Simulation summary

Formula	Space group	Theory	HSE06 maximum zone-center phonon frequency without the non-analytical term correction [cm⁻¹]	HSE06 differential Raman cross section per unit volume of the most intense peak above 50 cm⁻¹ [10⁻⁹ per cm and steradian]	Fraction of the total integrated Raman intensity in the strongest peak (HSE06) [%]	HSE06-calculated total Raman efficiency S$_{tot}$ for shifts above 50 cm⁻¹ without LO lines [10⁻⁹ per cm and steradian]	Position of the strongest Raman peak (HSE06) [cm⁻¹]
chalcopyrite LiInSe2	I-42d	HSE06+D3	390	1185.0	47	2499.3	172